Calculated properties

At the r2SCAN level, ScAu8 (space group I4/mmm, No. 139) shows an interband ε2 (3 eV) of 14 and an interband ε2 (5 eV) of 6.2.
According to r2SCAN, L12 MgAg3 has an interband ε2 (3 eV) of 5.7 and an interband ε2 (5 eV) of 3.4.
At the r2SCAN level, Ra2ScIrO6 (space group Fm-3m) shows an interband ε2 (0.5 eV) of 3.5, an interband ε2 (0.75 eV) of 0.51, an interband ε2 (1 eV) of 0.09, an interband ε2 (1.25 eV) of 0.01, an interband ε2 (1.5 eV) of 0.03 and an interband ε2 (2 eV) of 2.7.
According to r2SCAN, Ti2CBi (space group R-3m) has an interband ε2 (3 eV) of 13 and an interband ε2 (5 eV) of 13.
According to r2SCAN, PtO (platinum(II) oxide) (space group P4_2/mmc, No. 131) has an interband ε2 (0.5 eV) of 2.2, an interband ε2 (0.75 eV) of 0.98, an interband ε2 (1 eV) of 0.65, an interband ε2 (1.25 eV) of 2.4, an interband ε2 (1.5 eV) of 12 and an interband ε2 (2 eV) of 2.9.
At the r2SCAN level, La2RhCu3Ge4 (space group P-4m2, No. 115) shows an interband ε2 (0.5 eV) of 79, an interband ε2 (0.75 eV) of 38, an interband ε2 (1 eV) of 27, an interband ε2 (1.25 eV) of 24, an interband ε2 (1.5 eV) of 20 and an interband ε2 (2 eV) of 17.
At the r2SCAN level, IrGe2 (space group I4/mcm) shows an interband ε2 (0.5 eV) of 35, an interband ε2 (0.75 eV) of 20, an interband ε2 (1 eV) of 17, an interband ε2 (1.25 eV) of 18, an interband ε2 (1.5 eV) of 22 and an interband ε2 (2 eV) of 16.
According to r2SCAN, DyCuIn (space group P-62m, No. 189) has an interband ε2 (3 eV) of 13 and an interband ε2 (5 eV) of 6.4.
At the r2SCAN level, MnFePt6 (space group P4/mmm, No. 123) shows an interband ε2 (3 eV) of 20 and an interband ε2 (5 eV) of 5.7.
At the r2SCAN level, Sc4Al3Sn (space group Pmm2, No. 25) shows an interband ε2 (0.5 eV) of 55, an interband ε2 (0.75 eV) of 31, an interband ε2 (1 eV) of 20, an interband ε2 (1.25 eV) of 18, an interband ε2 (1.5 eV) of 17 and an interband ε2 (2 eV) of 14.
According to r2SCAN, NbGaSi (space group Cmcm, No. 63) has an interband ε2 (3 eV) of 21 and an interband ε2 (5 eV) of 16.
At the r2SCAN level, PtAu4Zn5 (space group P4/mmm, No. 123) shows an interband ε2 (3 eV) of 10 and an interband ε2 (5 eV) of 4.4.
At the r2SCAN level, CaYMg14 (space group P4/mmm, No. 123) shows an interband ε2 (3 eV) of 5.9 and an interband ε2 (5 eV) of 1.3.
According to r2SCAN, Hf4MnIn3 (space group P4/mmm, No. 123) has an interband ε2 (3 eV) of 16 and an interband ε2 (5 eV) of 11.
At the r2SCAN level, PrSn2 (space group Cmmm, No. 65) shows an interband ε2 (3 eV) of 15 and an interband ε2 (5 eV) of 8.6.
According to r2SCAN, V3Sn (space group Pm-3n, No. 223) has an interband ε2 (3 eV) of 21 and an interband ε2 (5 eV) of 8.1.
According to r2SCAN, BiSc2MoO8 (space group Cmmm, No. 65) has an interband ε2 (3 eV) of 2.7 and an interband ε2 (5 eV) of 2.5.
At the r2SCAN level, VAlGe (space group P4/nmm, No. 129) shows an interband ε2 (3 eV) of 22 and an interband ε2 (5 eV) of 15.
At the r2SCAN level, Y6MgNi2 (space group Immm) shows an interband ε2 (0.5 eV) of 57, an interband ε2 (0.75 eV) of 49, an interband ε2 (1 eV) of 37, an interband ε2 (1.25 eV) of 31, an interband ε2 (1.5 eV) of 24 and an interband ε2 (2 eV) of 16.
At the r2SCAN level, Ca3In12Ga (space group P4/mmm) shows an interband ε2 (0.5 eV) of 157, an interband ε2 (0.75 eV) of 128, an interband ε2 (1 eV) of 81, an interband ε2 (1.25 eV) of 53, an interband ε2 (1.5 eV) of 34 and an interband ε2 (2 eV) of 14.
At the r2SCAN level, ZrNiZn (space group P-62m, No. 189) shows an interband ε2 (3 eV) of 14 and an interband ε2 (5 eV) of 6.7.
At the r2SCAN level, ScRh6GeP3 (space group P-6, No. 174) shows an interband ε2 (0.5 eV) of 56, an interband ε2 (0.75 eV) of 33, an interband ε2 (1 eV) of 26, an interband ε2 (1.25 eV) of 27, an interband ε2 (1.5 eV) of 24 and an interband ε2 (2 eV) of 22.
At the r2SCAN level, La2RuIn (space group Amm2, No. 38) shows an interband ε2 (0.5 eV) of 39, an interband ε2 (0.75 eV) of 51, an interband ε2 (1 eV) of 35, an interband ε2 (1.25 eV) of 28, an interband ε2 (1.5 eV) of 24 and an interband ε2 (2 eV) of 24.
According to r2SCAN, ScNi2B2 (space group I4/mmm, No. 139) has an interband ε2 (3 eV) of 9.7 and an interband ε2 (5 eV) of 6.9.
At the r2SCAN level, KLi4Pd3F12 (space group Im-3) shows an interband ε2 (3 eV) of 0.33 and an interband ε2 (5 eV) of 0.90.
At the r2SCAN level, TiCoRhGe (space group F-43m, No. 216) shows an interband ε2 (3 eV) of 27 and an interband ε2 (5 eV) of 12.
According to r2SCAN, YRh4Sn3 (space group R-3m, No. 166) has an interband ε2 (3 eV) of 11 and an interband ε2 (5 eV) of 8.5.
At the r2SCAN level, TiTaMoRu (space group F-43m) shows an interband ε2 (3 eV) of 26 and an interband ε2 (5 eV) of 18.
According to r2SCAN, Hf3ZrPt4 (space group Pm) has an interband ε2 (3 eV) of 12 and an interband ε2 (5 eV) of 12.
At the r2SCAN level, CaCu3S3 (space group R-3, No. 148) shows an interband ε2 (0.5 eV) of 20, an interband ε2 (0.75 eV) of 6.5, an interband ε2 (1 eV) of 2.5, an interband ε2 (1.25 eV) of 0.34, an interband ε2 (1.5 eV) of 0.15 and an interband ε2 (2 eV) of 1.1.
At the r2SCAN level, ZnNb6Te8 (space group P-3, No. 147) shows an interband ε2 (0.5 eV) of 6.9, an interband ε2 (0.75 eV) of 5.2, an interband ε2 (1 eV) of 8.9, an interband ε2 (1.25 eV) of 17, an interband ε2 (1.5 eV) of 14 and an interband ε2 (2 eV) of 19.
According to r2SCAN, LaYCuSi3 (space group Fmmm, No. 69) has an interband ε2 (3 eV) of 14 and an interband ε2 (5 eV) of 8.5.